silver monoiodide-IV by PBE+D3 => unit cell volume 126.9 Å³, number of formula units Z 2, volume per atom 31.74 Å³
LiNiOF2 in P21/c by r2SCAN+U => unit cell volume (20 atoms) 191.8 Å³